[PET-OMat-S (machine-learned potential)] orthorhombic CuMnRbTe₂ (F222, #22): conventional cell volume (Z = 4) = 597.5 Å³
[AM05] trigonal As₂Na₅Rb (P3m1, #156): conventional cell volume = 231.5 Å³, number of formula units Z = 1
[PBE+D3(BJ)] monoclinic Al₈S₃Se₅ (Cm, #8): conventional cell volume = 751.2 Å³, number of formula units Z = 2
[GGA-PBE] K2CuFeF6 (P4/mmm): conventional cell volume = 146.1 Å³, number of formula units Z = 1
[r2SCAN0] monoclinic Ni₃Sn₄ (C2/m, #12): conventional cell volume (14 atoms) = 241.1 Å³
[r²SCAN] orthorhombic FeLuSi (Pnma, #62): conventional cell volume = 200.9 Å³, number of formula units Z = 4
[WC] rhombohedral Al₃CoTa₂ (R3̄m, #166): conventional cell volume (hexagonal axes, 18 atoms) = 261.0 Å³
[GGA-PBEsol] tetragonal La₃Mg₄Tb (P4/mmm, #123): conventional cell volume = 232.4 Å³, number of atoms in the cell = 8
[DFT-LDA] cubic AuLiPd₂ (Fm3̄m, #225): conventional cell volume (16 atoms) = 230.7 Å³
[rVV10] trigonal S₂Te₂WZr (P3m1, #156): conventional cell volume (Z = 1) = 147.1 Å³
[r2SCAN+rVV10] C9H13NO3 (P21): conventional cell volume = 436.3 Å³, number of formula units Z = 2, volume per atom = 8.390 Å³
[MACE-MPA-0 (machine-learned potential)] tetragonal Ir₅MnV₄ (P4/mmm, #123): conventional cell volume (Z = 1) = 138.7 Å³
[PET-OMat-S (machine-learned potential)] La2NiAgZn (P21/m): conventional cell volume = 238.6 Å³, number of formula units Z = 2
[r2SCAN+rVV10] triclinic AsS₃ (P1, #1): conventional cell volume (Z = 2) = 208.2 Å³, volume per atom = 26.02 Å³
[GGA-PBEsol] spinel Cr₂S₄Zn (Fd3̄m, #227): conventional cell volume = 955.4 Å³, number of formula units Z = 8
[r²SCAN] trigonal In₂NiPt₃Y₂ (P3m1, #156): conventional cell volume (8 atoms) = 156.9 Å³
[r²SCAN] tetragonal CoSi₃Ta₈ (P422, #89): conventional cell volume = 190.7 Å³, number of atoms in the cell = 12
[PBE+D3] gurimite (Ba₃O₈V₂): conventional cell volume (hexagonal axes) = 618.1 Å³, number of formula units Z = 3, volume per atom = 15.85 Å³
[r²SCAN] monoclinic As₄HfPd₄TiZr (Pm, #6): conventional cell volume (Z = 1) = 194.8 Å³
[r²SCAN] orthorhombic BeO₄Rh₂ (Pnma, #62): conventional cell volume (Z = 4) = 271.0 Å³
[PET-MAD-S 1.6 (machine-learned potential)] monoclinic ordered ZnTe₀.₆Se₀.₄ (C2, #5): conventional cell volume (20 atoms) = 521.3 Å³
[HSE06+D3(BJ)] trigonal S₄Se₄TaTi₃ (P3m1, #156): conventional cell volume (Z = 1) = 233.3 Å³
[GGA-PBEsol] fcc Pb: conventional cell volume = 120.2 Å³, number of atoms in the cell = 4, volume per atom = 30.04 Å³
[GGA-PBE] MgZn2S2Se (I-4m2): conventional cell volume (12 atoms) = 266.7 Å³, volume per atom = 22.22 Å³